Computed values

Crystal  Space group  Theory  Volume of the unit cell (Z = 1) [Å³]
Sr₅Cd₄Al  P4/mmm  SevenNet-l3i5 (machine-learned potential)  331.5